Calculated properties

[SevenNet-0 (machine-learned potential)] CuAu-I ordered In0.5Ga0.5As: unit cell volume = 106.6 Å³, number of atoms in the cell = 4
[vdW-DF3-opt1] Ti2TaNbC4 (Pmm2): unit cell volume (8 atoms) = 84.46 Å³, volume per atom = 10.56 Å³
[PBEsol] EuSe2 (P4/nmm): unit cell volume = 139.2 Å³, number of formula units Z = 2, volume per atom = 23.20 Å³
[BLYP] MgCdZn2S4 (I-42m): unit cell volume = 371.8 Å³, number of atoms in the cell = 16, volume per atom = 23.24 Å³